Simulation summary

According to hybrid DFT (HSE06), CaS3O10 [P21/c] has a high-frequency dielectric constant ε∞ of 2.33, a refractive index n of 1.53, an optical birefringence of 0.018, a R (below Eg) of 0.043 and an electronic polarisability of 14.1 Å³ per formula unit.

At the PBEsol+D3(BJ) level, Li3As (0001) [No. 194] (d_slab = 11.7 Å) shows a surface ionization potential of 2.61 eV.

At the DFT (r2SCAN) level, YBiB2O6 [No. 148] shows a calculated density of 5.54 g/cc, an E_hull (compound itself excluded from the hull) of 23 meV/atom and a crystal binding energy relative to isolated atoms of 6.24 eV/atom.

According to hybrid DFT (HSE06), AgYF4 [No. 109] has a calculated min. direct gap of 4.26 eV and a calculated band-gap energy (incl. SOC) of 4.21 eV.

At the DFT (r2SCAN) level, InCaF5 [No. 15] shows a ∂Eg/∂p of 60.0 meV/GPa, a calculated band gap volume deformation potential of -4.31 eV, a calculated direct band gap deformation potential ∂Eg,dir/∂ln V of -4.31 eV and a bulk modulus (K) of 71.8 GPa.

At the r²SCAN+rVV10 with HSE06 band edges level, the point defect Ca_Mg in MgCa2As2 [No. 36] (defect formation energy minimized over growth conditions) shows a formation energy at the VBM for charge state 0 of 0.71 eV and a formation energy at the VBM for charge state -1 of 3.10 eV.

According to r²SCAN+rVV10, C12H21ClN2O [No. 2] has an energy separation ΔE to the next valence band of 0.00 eV.

According to DFT (r2SCAN), NbRu [P4/mmm] has a calculated density of 10.19 g/cc, an E_hull (compound itself excluded from the hull) of 94 meV/atom, a crystal binding energy relative to isolated atoms of 6.58 eV/atom and a density of states at the Fermi level of 1.14 per eV per atom.